Calculated properties

We ran r2SCAN on a neutral vacancy on the lanthanum sublattice (V_La) (site 3 of 3) in tetragonal Al₄InLa₅ (space group P4/mmm, No. 123) (supercell size: 40 atoms) and found that its mean outward NN displacement Δr around the defect is -0.318 Å and its maximum host-atom displacement is 0.647 Å. We ran HSE06 on a neutral As vacancy (site 3 of 4) in Al3As2Sb (space group Pm) (48-atom cell) and found that its mean outward NN displacement Δr around the defect is -0.182 Å and its maximum host-atom displacement is 0.720 Å. When a neutral Na vacancy (site 1 of 2) in Na2MnZrSe4 (space group P2/m) (32-atom cell) is calculated with r2SCAN (remark: not the ground state), the mean outward NN displacement Δr around the defect is 0.003 Å and the maximum host-atom displacement is 0.075 Å. We ran r2SCAN on neutral phosphorus on the rhodium site (P_Rh) in tetragonal Rh₂SrP₂ (space group I4/mmm, No. 139) (supercell size: 25 atoms) and found that its mean outward NN displacement Δr around the defect is 0.001 Å and its maximum host-atom displacement is 0.493 Å.